[r2SCAN] MnMo₅Ta₆ (001) in Immm, outermost layer Ta₂Mo₂, subsurface Ta₂MoMn: outward relaxation of surface Ta atoms relative to the slab center = -0.13 angstrom, outward relaxation of surface Mo atoms relative to the slab center = -0.05 angstrom
[r2SCAN] AuCu₆Pd in P4/mmm: free-carrier plasma energy without interband screening = 6.59 eV, minimum unscreened plasma energy over polarizations = 6.44 eV, LSPR quality factor −ε′/ε″ (λ = 633 nm) = 1.0, percentage of solar radiation absorbed by an opaque slab = 27 %, T_lum (film thickness 10 nm) = 33 %, energy width ΔE of the hyperbolic window = 0.00 eV